Simulation summary

ZnCu₃Ge in P-1, no. 2 by DFT-r2SCAN -> C_abs/V of a small sphere in water (400–700 nm) 16 μm²/μm³, C_abs/V of a small sphere in water (700–1350 nm) 2.9 μm²/μm³
Zr7Ru3 in P63mc by DFT-r2SCAN -> C_abs/V of a small sphere in water (400–700 nm) 11 μm²/μm³, C_abs/V of a small sphere in water (700–1350 nm) 4.0 μm²/μm³
Ca3Ni7Al2 in R-3m by DFT-r2SCAN -> C_abs/V of a small sphere in water (400–700 nm) 25 μm²/μm³, C_abs/V of a small sphere in water (700–1350 nm) 4.5 μm²/μm³
WTiB₃ in Cmcm, no. 63 by DFT-r2SCAN -> C_abs/V of a small sphere in water (400–700 nm) 14 μm²/μm³, C_abs/V of a small sphere in water (700–1350 nm) 4.6 μm²/μm³
Sr2Eu2P2O in I4/mmm by r2SCAN+rVV10 -> C_abs/V of a small sphere in water (400–700 nm) 6.6 μm²/μm³, C_abs/V of a small sphere in water (700–1350 nm) 6.0 μm²/μm³
Ga₄MgBa₃ in Pmmn, no. 59 by DFT-r2SCAN -> C_abs/V of a small sphere in water (400–700 nm) 17 μm²/μm³, C_abs/V of a small sphere in water (700–1350 nm) 4.0 μm²/μm³
Al₂GaSc₂ in P4/mbm, no. 127 by DFT-r2SCAN -> C_abs/V of a small sphere in water (400–700 nm) 14 μm²/μm³, C_abs/V of a small sphere in water (700–1350 nm) 5.0 μm²/μm³
UHg₃F₆ in P-31m, no. 162 by r2SCAN+rVV10 -> C_abs/V of a small sphere in water (400–700 nm) 76 μm²/μm³, C_abs/V of a small sphere in water (700–1350 nm) 1.3 μm²/μm³
Zn₂Sr₃Ge₂ in C2/m, no. 12 by DFT-r2SCAN -> C_abs/V of a small sphere in water (400–700 nm) 18 μm²/μm³, C_abs/V of a small sphere in water (700–1350 nm) 7.2 μm²/μm³
GaIr₄Ta₃ in Pmmm, no. 47 by DFT-r2SCAN -> C_abs/V of a small sphere in water (400–700 nm) 10 μm²/μm³, C_abs/V of a small sphere in water (700–1350 nm) 6.6 μm²/μm³
Ir₄Nb₃Mg in P4/mmm, no. 123 by DFT-r2SCAN -> C_abs/V of a small sphere in water (400–700 nm) 9.7 μm²/μm³, C_abs/V of a small sphere in water (700–1350 nm) 6.2 μm²/μm³
Pr₃Li₄Ge₄ in Immm, no. 71 by DFT-r2SCAN -> C_abs/V of a small sphere in water (400–700 nm) 14 μm²/μm³, C_abs/V of a small sphere in water (700–1350 nm) 5.8 μm²/μm³
PdZr₅Sb₃ in P6₃/mcm, no. 193 by DFT-r2SCAN -> C_abs/V of a small sphere in water (400–700 nm) 15 μm²/μm³, C_abs/V of a small sphere in water (700–1350 nm) 5.5 μm²/μm³
Au₄Sr₃P₂ in C2/m, no. 12 by DFT-r2SCAN -> C_abs/V of a small sphere in water (400–700 nm) 15 μm²/μm³, C_abs/V of a small sphere in water (700–1350 nm) 7.0 μm²/μm³
Y8GaAs3Se4 in R-3m by DFT-r2SCAN -> C_abs/V of a small sphere in water (400–700 nm) 14 μm²/μm³, C_abs/V of a small sphere in water (700–1350 nm) 13 μm²/μm³
In₆Ag₅ in C2/m, no. 12 by DFT-r2SCAN -> C_abs/V of a small sphere in water (400–700 nm) 9.0 μm²/μm³, C_abs/V of a small sphere in water (700–1350 nm) 1.5 μm²/μm³
Sr₂SiN₂ in Cmce, no. 64 by DFT-r2SCAN -> C_abs/V of a small sphere in water (400–700 nm) 5.7 μm²/μm³, C_abs/V of a small sphere in water (700–1350 nm) 11 μm²/μm³
AuIrHf₂ in P4/mmm, no. 123 by DFT-r2SCAN -> C_abs/V of a small sphere in water (400–700 nm) 26 μm²/μm³, C_abs/V of a small sphere in water (700–1350 nm) 3.7 μm²/μm³
Ni₉MnGe₂ in P4/mmm, no. 123 by DFT-r2SCAN -> C_abs/V of a small sphere in water (400–700 nm) 15 μm²/μm³, C_abs/V of a small sphere in water (700–1350 nm) 3.4 μm²/μm³
Sn₄Pd₂Ir₂La₃ in Immm, no. 71 by DFT-r2SCAN -> C_abs/V of a small sphere in water (400–700 nm) 16 μm²/μm³, C_abs/V of a small sphere in water (700–1350 nm) 6.7 μm²/μm³
ZnPtZrSc in Pmmm, no. 47 by DFT-r2SCAN -> C_abs/V of a small sphere in water (400–700 nm) 20 μm²/μm³, C_abs/V of a small sphere in water (700–1350 nm) 5.8 μm²/μm³
Rh3S8 in R-3 by DFT-r2SCAN -> C_abs/V of a small sphere in water (400–700 nm) 11 μm²/μm³, C_abs/V of a small sphere in water (700–1350 nm) 2.3 μm²/μm³
MoV₁₂Si₃ in Pmmm, no. 47 by DFT-r2SCAN -> C_abs/V of a small sphere in water (400–700 nm) 11 μm²/μm³, C_abs/V of a small sphere in water (700–1350 nm) 3.1 μm²/μm³
Pb₂As₂Po₅ in P-3m1, no. 164 by r2SCAN+rVV10 -> C_abs/V of a small sphere in water (400–700 nm) 6.7 μm²/μm³, C_abs/V of a small sphere in water (700–1350 nm) 1.0 μm²/μm³
Cd₄Mg₂Sr in I4/mmm, no. 139 by DFT-r2SCAN -> C_abs/V of a small sphere in water (400–700 nm) 12 μm²/μm³, C_abs/V of a small sphere in water (700–1350 nm) 2.9 μm²/μm³
Ca5YAg6 in Cmmm by DFT-r2SCAN -> C_abs/V of a small sphere in water (400–700 nm) 45 μm²/μm³, C_abs/V of a small sphere in water (700–1350 nm) 8.6 μm²/μm³
Al₂ZrY in Pmmm, no. 47 by DFT-r2SCAN -> C_abs/V of a small sphere in water (400–700 nm) 15 μm²/μm³, C_abs/V of a small sphere in water (700–1350 nm) 6.0 μm²/μm³
Sc₂Se in P-3m1, no. 164 by DFT-r2SCAN -> C_abs/V of a small sphere in water (400–700 nm) 19 μm²/μm³, C_abs/V of a small sphere in water (700–1350 nm) 8.3 μm²/μm³
Pd₃Y₄Si in Pmm2, no. 25 by DFT-r2SCAN -> C_abs/V of a small sphere in water (400–700 nm) 22 μm²/μm³, C_abs/V of a small sphere in water (700–1350 nm) 6.3 μm²/μm³
strontium diazenide (SrN₂) in I4/mmm, no. 139 by DFT-r2SCAN -> C_abs/V of a small sphere in water (400–700 nm) 50 μm²/μm³, C_abs/V of a small sphere in water (700–1350 nm) 4.8 μm²/μm³
Pd₆Sr₂Ge in P-3m1, no. 164 by DFT-r2SCAN -> C_abs/V of a small sphere in water (400–700 nm) 20 μm²/μm³, C_abs/V of a small sphere in water (700–1350 nm) 6.4 μm²/μm³
SnZn₄Au₄ in I4/m, no. 87 by DFT-r2SCAN -> C_abs/V of a small sphere in water (400–700 nm) 9.2 μm²/μm³, C_abs/V of a small sphere in water (700–1350 nm) 1.9 μm²/μm³